formula & symmetry & functional & result \\
\hline
BaSrCu2S3 & C2/c & r2SCAN & volume of the unit cell (56 atoms) 1322 Å³ \\
BrCl$_{5}$Cs$_{2}$Sb & P4/mmm & HSEsol & unit cell volume (Z = 2) 584.5 Å³; volume per atom 32.47 Å³ \\
LiSe$_{3}$V & Cm & BEEF-vdW & unit cell volume 271.8 Å³; number of atoms in the cell 10 \\
Cu$_{2}$O$_{2}$Sr & I4$_{1}$/amd & PBEsol+U & volume of the conventional unit cell 286.3 Å³; number of formula units Z 4 \\
Br$_{4}$Cs$_{2}$F$_{2}$Pd & I4/mmm & r2SCAN+rVV10 & conventional cell volume 539.5 Å³; number of atoms in the cell 18 \\
Ti5Ge3C & P63/mcm & MACE-MPA-0 (machine-learned potential) & cell volume (18 atoms) 260.4 Å³ \\
Ba2SrFeO6 & Fm-3m & r2SCAN & unit cell volume 598.4 Å³; number of formula units Z 4 \\
CsPd$_{6}$Te$_{2}$ & P4/mmm & r2SCAN & conventional cell volume 203.8 Å³; number of formula units Z 1 \\
BCeCo$_{4}$ & P6/mmm & PBE & conventional cell volume (12 atoms) 149.0 Å³ \\
As$_{2}$Rh$_{5}$Y$_{2}$ & P4/mmm & r2SCAN & unit cell volume (Z = 1) 153.7 Å³ \\
MnO$_{4}$Ta & P-1 & r2SCAN+U & conventional cell volume (12 atoms) 132.7 Å³ \\
TiNb2AlC2 & P63/mmc & MS1 & volume of the conventional unit cell (12 atoms) 156.5 Å³ \\
GeK$_{2}$O$_{4}$Zn & I-4 & r2SCAN & cell volume 242.1 Å³; number of formula units Z 2 \\
Cu$_{4}$GeHg$_{2}$O$_{8}$Sn & Amm2 & MACE-MPA-0 (machine-learned potential) & cell volume V 440.1 Å³; number of formula units Z 2 \\
zirconium monosilicide & Cmmm & optB88-vdW & unit cell volume 73.97 Å³; number of formula units Z 2 \\
Mo2WAl & P4/mmm & PBEsol & unit cell volume (Z = 1) 60.96 Å³ \\
MoReTe$_{4}$ & P-6m2 & r2SCAN+rVV10 & unit cell volume 155.8 Å³; number of atoms in the cell 6 \\
C$_{2}$PbS$_{2}$Ta$_{3}$ & P6$_{3}$/mmc & r2SCAN & cell volume V 255.4 Å³; number of atoms in the cell 16 \\
HgMgTe$_{2}$ & I-42d & PBEsol & cell volume (16 atoms) 542.4 Å³ \\
Ga$_{12}$V & Im-3 & PET-OMat-S (machine-learned potential) & unit-cell volume (Z = 2) 456.1 Å³ \\
O$_{6}$SiSnZn$_{2}$ & R3 & rigid-ion Morse (force field) & unit cell volume (hexagonal axes, 30 atoms) 295.9 Å³; volume per atom 9.864 Å³ \\
NaRb$_{3}$S$_{6}$Th$_{2}$ & C2/m & r2SCAN+rVV10 & volume of the unit cell (24 atoms) 699.6 Å³; volume per atom 29.15 Å³ \\
ZnCo2MnO4 & Pmn21 & r2SCAN+U+rVV10 & unit cell volume (16 atoms) 194.1 Å³; volume per atom 12.13 Å³ \\
CsCu$_{2}$I$_{3}$ & Cmcm & r2SCAN & unit cell volume (24 atoms) 880.1 Å³ \\